Computed values

[r²SCAN+rVV10] CaLaAgSe3 in Cmcm: elastic tensor component C11 = 102 GPa, elastic tensor component C12 = 34.1 GPa, elastic tensor component C13 = 25.1 GPa, elastic tensor component C22 = 74.6 GPa, elastic tensor component C23 = 31.7 GPa, elastic tensor component C33 = 76.3 GPa
[r2SCAN] TaVGa in Imma, no. 74: elastic tensor component C11 = 273 GPa, elastic tensor component C12 = 103 GPa, elastic tensor component C13 = 125 GPa, elastic tensor component C22 = 307 GPa, elastic tensor component C23 = 132 GPa, elastic tensor component C33 = 312 GPa
[r2SCAN] Ta2Ir2GaSb in I-42d: elastic tensor component C11 = 293 GPa, elastic tensor component C12 = 158 GPa, elastic tensor component C13 = 157 GPa, elastic tensor component C33 = 289 GPa, elastic tensor component C44 = 94.7 GPa, elastic tensor component C66 = 96.2 GPa
[r2SCAN] CaFeAl4 in Pmma, no. 51: elastic tensor component C11 = 151 GPa, elastic tensor component C12 = 62.0 GPa, elastic tensor component C13 = 26.3 GPa, elastic tensor component C22 = 125 GPa, elastic tensor component C23 = 44.8 GPa, elastic tensor component C33 = 123 GPa
[r2SCAN] LiSrB3S6 in Cc, no. 9: elastic tensor component C44 = 8.9 GPa, elastic tensor component C55 = 7.8 GPa, elastic tensor component C66 = 15.9 GPa, elastic tensor component C15 = 8.1 GPa, elastic tensor component C25 = 0.6 GPa, elastic tensor component C35 = -0.7 GPa
[r²SCAN+rVV10] AsOF in P2_1, no. 4: elastic tensor component C11 = 28.1 GPa, elastic tensor component C12 = -3.8 GPa, elastic tensor component C13 = 5.7 GPa, elastic tensor component C22 = 42.2 GPa, elastic tensor component C23 = 20.3 GPa, elastic tensor component C33 = 26.0 GPa
[r²SCAN+rVV10] Sr6Sb3P in P21/c: elastic tensor component C11 = 48.6 GPa, elastic tensor component C12 = 26.9 GPa, elastic tensor component C13 = 19.2 GPa, elastic tensor component C22 = 66.6 GPa, elastic tensor component C23 = 21.3 GPa, elastic tensor component C33 = 42.4 GPa
[r2SCAN] Ca2Ag3TaO6 in C2/m, no. 12: elastic tensor component C44 = 9.1 GPa, elastic tensor component C55 = 11.9 GPa, elastic tensor component C66 = 46.6 GPa, elastic tensor component C15 = 1.3 GPa, elastic tensor component C25 = -1.1 GPa, elastic tensor component C35 = -2.1 GPa